Computed values

[PET-OMat-S (machine-learned potential)] hexagonal Ge1 S2 (P6_3/mmc, #194) (remark: doubtful: it includes the strain energy of another functional's geometry): ΔE relative to P3121 = 376.6 meV per atom